DFT results

r2SCAN+rVV10 predicts that triclinic AuScTe3 in P-1 has a mass density of 6.93 g cm⁻³, an energy relative to competing phases of 110 meV atom⁻¹, a cohesive energy (E_coh) of 3.76 eV per atom and a total density of states (TDOS) at EF of 0.30 per eV per atom.
r2SCAN meta-GGA predicts that amorphous Fe–Ta–B alloy (64 at.% Fe, 10 at.% Ta and 26 at.% B) (remark: a learned potential made the glass) has a ρ of 8.79 g cm⁻³.
r2SCAN+rVV10 predicts that amorphous Ge29Sn27In23Zn21 oxide (remark: a learned potential made the glass) has a ρ of 5.871 g cm⁻³, an elastic modulus (E) of 99.725 GPa, a ⟨CN_cation⟩ of 5.089, an average bond length of 2.010 Å and an energy of formation of -1.728 eV per atom.
r2SCAN meta-GGA predicts that cubic TiW7 in Im-3m has a mass density of 17.51 g cm⁻³, an energy relative to competing phases of 7 meV atom⁻¹, a cohesive energy (E_coh) of 7.62 eV per atom and a total density of states (TDOS) at EF of 0.31 per eV per atom.
r2SCAN+rVV10 predicts that monoclinic Cs2Pb3Br8 in C2/m (remark: elastically unstable) has a mass density of 4.53 g cm⁻³.
r2SCAN meta-GGA predicts that Ge3SiO8 in C2/m has a mass density of 5.81 g cm⁻³, an energy relative to competing phases of 50 meV atom⁻¹ and a cohesive energy (E_coh) of 5.32 eV per atom.
DFT (PBEsol) predicts that tetragonal MgPt5Al4 in P4/mmm has a mass density of 12.61 g cm⁻³, a mean nearest-neighbor separation of 2.640 Å, a lattice parameter a of 2.977 Å, a c-axis length of 16.45 Å and a mean first-shell distance at the Pt site of 2.799 Å.
r2SCAN meta-GGA predicts that trigonal lithium hexafluorostannate in P-31m has a mass density of 4.28 g cm⁻³, an energy relative to competing phases of -69 meV atom⁻¹ and a cohesive energy (E_coh) of 4.29 eV per atom.
r2SCAN meta-GGA gives rhombohedral Ba2Cl3F13 in R-3 a mass density of 3.62 g cm⁻³ and a cohesive energy (E_coh) of 2.89 eV per atom.
r2SCAN+rVV10 gives a-ZrYTiOx (Zr:Y:Ti = 59:21:20) (remark: a learned potential made the glass) a ρ of 5.21 g cm⁻³.
r2SCAN meta-GGA predicts that hexagonal Ni6ZnIn in P-6m2 (AFM, alternating (0001) planes) has a mass density of 9.258 g cm⁻³ and a mean nearest-neighbor separation of 2.495 Å.
r2SCAN+rVV10 gives YScTe6 in Pmmn a mass density of 6.42 g cm⁻³, an energy relative to competing phases of 38 meV atom⁻¹, a cohesive energy (E_coh) of 3.90 eV per atom and a total density of states (TDOS) at EF of 0.23 per eV per atom.
r2SCAN+U gives rhombohedral Pb2CoMnO6 in R3 a mass density of 8.58 g cm⁻³ and an energy relative to competing phases of 110 meV atom⁻¹.
r2SCAN+rVV10 gives a-Ge–Sb–Se–S (27 at.% Ge, 25 at.% Sb, 24 at.% Se and 24 at.% S) (remark: a learned potential made the glass) a ρ of 4.549 g cm⁻³, an elastic modulus (E) of 26.458 GPa, an average atomic coordination of 2.827, an average bond length of 2.507 Å and an energy of formation of -0.131 eV per atom.
r2SCAN meta-GGA gives monoclinic Hf2Nb2C3 in C2/m a mass density of 10.23 g cm⁻³, an energy relative to competing phases of 20 meV atom⁻¹, a cohesive energy (E_coh) of 7.77 eV per atom and a total density of states (TDOS) at EF of 0.30 per eV per atom.
DFT (PBEsol) gives tetragonal nickel oxide in P42/mmc a mass density of 6.474 g cm⁻³, a mean nearest-neighbor separation of 1.862 Å, a lattice parameter a of 2.781 Å, a c-axis length of 4.953 Å and an avg. NN distance at the Ni site (4 neighbors) of 1.862 Å. In experiments on NiO (fcc, Fm-3m), the density is 6.72 g/cm³.
r2SCAN meta-GGA predicts that orthorhombic LiCaAs in Pnma has a mass density of 3.30 g cm⁻³, an energy relative to competing phases of -81 meV atom⁻¹ and a cohesive energy (E_coh) of 3.41 eV per atom.
r2SCAN meta-GGA predicts that Cd2Zn2Hg2S3Se3 in Cm has a mass density of 5.983 g cm⁻³, a mean nearest-neighbor separation of 2.467 Å, a lattice parameter a of 18.12 Å, a b lattice parameter of 4.129 Å, a c-axis length of 8.314 Å and a β angle of the conventional unit cell of 103.4 deg.
r2SCAN+rVV10 gives monoclinic In6Se7 in P21/m a mass density of 6.15 g cm⁻³, an energy relative to competing phases of 17 meV atom⁻¹ and a cohesive energy (E_coh) of 3.31 eV per atom.
r2SCAN+rVV10 gives a-Si–As–Te–Se (8 at.% Si, 48 at.% As, 18 at.% Te and 26 at.% Se) (remark: a learned potential made the glass) a ρ of 4.592 g cm⁻³, an elastic modulus (E) of 19.038 GPa, an average atomic coordination of 2.643, an average bond length of 2.480 Å and an energy of formation of -0.014 eV per atom.
r2SCAN+rVV10 predicts that monoclinic AcSeBr in P21/c has a mass density of 6.05 g cm⁻³ and a cohesive energy (E_coh) of 5.03 eV per atom.
r2SCAN+rVV10 gives a-Ge–Te–Se (34 at.% Ge, 42 at.% Te and 24 at.% Se) (remark: a learned potential made the glass) a ρ of 5.03 g cm⁻³.
r2SCAN+rVV10 predicts that amorphous hafnium aluminum zirconium oxide (Al/(Hf+Al+Zr) = 0.15, Zr/(Hf+Al+Zr) = 0.08) (remark: a learned potential made the glass) has a ρ of 8.51 g cm⁻³.
r2SCAN+U predicts that triclinic TiNb2O4 in P1 has a mass density of 5.86 g cm⁻³, an energy relative to competing phases of 45 meV atom⁻¹ and a total density of states (TDOS) at EF of 0.15 per eV per atom.